DFT results

rhombohedral Cs4Rb3NaBr8 in R-3m | r2SCAN+rVV10 | quadrupole coupling size (Na): 0.214 MHz | highest NQR line (Na): 0.107 MHz